Calculations on Hf10Ta2Be4HgSi8Te4 [C2/m] with r2SCAN+rVV10, for its lowest face yield a surface energy of 0.18 J/m2 and a workfunction ϕ of 3.86 eV.